DFT results

Within GAM, monoclinic InAlBAs3 (Pm, monoclinic) (ordered Pm structure with 56% unlike-atom pairs) (remark: doubtful: it includes the strain energy of another functional's geometry) is found to have an E − E(P3m1 order, 33% unlike pairs) of -50.38 meV atom⁻¹.